{"compound": "KNaO", "space_group": "#129", "method": "r²SCAN", "shortest Na–O bond length [Å]": 2.36, "shortest K–O bond length [Å]": 2.65}
{"compound": "Sc₃C₂", "space_group": "#166", "method": "r2SCAN+rVV10", "Sc 3d projected DOS at the Fermi level (states/eV per Sc atom)": 0.21, "C 2p projected DOS at the Fermi level (states/eV per C atom)": 0.12}
{"compound": "InGaBi₂", "space_group": "#25", "method": "HSE06", "computed electronic band gap [eV]": 0.00}
{"compound": "Al23VTe12S24", "space_group": "P1", "system": "(010) surface", "method": "r²SCAN", "remark": "perhaps lowered by a distortion", "surface formation energy [J m-2]": 0.59}
{"compound": "Ag₃PdF₇", "space_group": "#8", "method": "r²SCAN", "powder SHG coefficient [pm/V]": 86.0, "largest second-harmonic generation d coefficient for all-parallel polarisations [pm/V]": 188, "Miller δ [pm/V]": 0.572}
{"compound": "amorphous Al₂Mg₂O₅/GaN gate stack", "method": "dielectric-dependent PBE0", "remark": "a learned potential made the glass", "computed band gap of the dielectric [eV]": 6.59}
{"compound": "Cs₂LiVS₄", "space_group": "#70", "method": "r2SCAN + spin-orbit coupling", "spin-splitting energy ΔE (VB) [meV]": 0.00, "valence-band spin-splitting constant [eV Å]": 0.00, "conduction band spin-splitting energy [meV]": 0.00, "spin-splitting coefficient α_CB [eV Å]": 0.00}
{"compound": "HfIrCuAl", "space_group": "#216", "system": "vanadium replacing Hf, 1 of 8 replaced", "method": "BLYP", "remark": "doubtful: it includes the strain energy of another functional's geometry", "energy of substitution [eV]": 0.93}